compound; space group; method; remark; result
CoPt2PdSi4; Pm; PBEsol; -; "volume of the conventional unit cell (8 atoms) 111.2 Å³; volume per atom 13.90 Å³"
YZr2Ni9; R-3m; HISS; -; volume of the conventional unit cell (hexagonal axes, Z = 3) 478.0 Å³
TiO2; C2; r2SCAN; -; "cell volume 254.3 Å³; number of formula units Z 6; volume per atom 14.13 Å³"
Bi2CdO4; P2/c; r2SCAN; -; "cell volume V 246.3 Å³; number of atoms in the cell 14; volume per atom 17.59 Å³"
TiTeSe2S2; P-1; r²SCAN+D3(BJ); -; "unit cell volume (12 atoms) 282.4 Å³; volume per atom 23.53 Å³"
IrCo; P-6m2; SevenNet-0 (machine-learned potential); -; unit cell volume (2 atoms) 25.42 Å³
Nb2Si2AsP; Pmma; r2SCAN; -; "conventional cell volume 188.4 Å³; number of atoms in the cell 12"
SrCuSn2; Cmcm; PBEsol; -; "unit-cell volume (16 atoms) 395.1 Å³; volume per atom 24.70 Å³"
Pd2B; Pnnm; PBEsol; -; "volume of the conventional unit cell 74.60 Å³; number of atoms in the cell 6"
Nb2SnPb3; Fdd2; PET-MAD-S 1.6 (machine-learned potential); -; volume of the conventional unit cell (Z = 8) 1143 Å³
TiIrRhSn; I-4m2; PBEsol; -; "conventional cell volume 123.0 Å³; number of atoms in the cell 8"
CoNb6; I4/mmm; SevenNet-l3i5 (machine-learned potential); -; "volume of the conventional unit cell 240.9 Å³; number of formula units Z 2"
MnTi2F9; Cc; r²SCAN+U; -; "unit cell volume (Z = 4) 671.5 Å³; volume per atom 13.99 Å³"
CsInS2; R-3m; r2SCAN; -; "volume of the conventional unit cell (hexagonal axes) 325.2 Å³; number of atoms in the cell 12; volume per atom 27.10 Å³"
Na4TlCl4Br; C2/m; PET-MAD-S 1.6 (machine-learned potential); -; "unit cell volume 497.6 Å³; number of formula units Z 2"
CuMn2Sb2O6(OH)4; P21/c; PBE0; -; "cell volume 364.0 Å³; number of formula units Z 2; volume per atom 9.580 Å³"
ScAlGa2O6; R3; SevenNet-l3i5 (machine-learned potential); -; "volume of the unit cell (hexagonal axes) 304.0 Å³; number of formula units Z 3"
Mg3Zn2Se5; R-3m; LDA; -; conventional cell volume (hexagonal axes, 30 atoms) 578.8 Å³
CaPt3B; P-6m2; PBEsol; -; volume of the unit cell (Z = 1) 76.01 Å³
rhombohedral LiNbO3; R3c; PBEsol; -; "conventional cell volume (hexagonal axes) 315.7 Å³; number of formula units Z 6"
SiSn; Pm-3m; PBE; -; "unit cell volume 43.25 Å³; number of formula units Z 1"
ScMnAu2; P4/mmm; MACE-MPA-0 (machine-learned potential); not the ground state; unit cell volume (4 atoms) 71.61 Å³
MnFe3N4; P-43m; r2SCAN; -; unit cell volume (8 atoms) 86.96 Å³
InYPd5AsP; P4mm; r2SCAN; -; "conventional cell volume 151.0 Å³; number of atoms in the cell 9"